RbBSe3 [P21/c] was studied in HSE06, where its calculated least direct gap equals 2.63 eV.

Within G0W0 from r2SCAN, plus r2SCAN's shift by spin-orbit coupling, orthorhombic Cs₂MgGe₃Se₈ [P2₁2₁2₁, #19] (geometry: r2SCAN-rVV10) is found to have a calculated least direct gap of 3.06 eV. As measured, Cs2MgGe3Se8 (P212121) has a band gap of 2.04 eV (orthorhombic).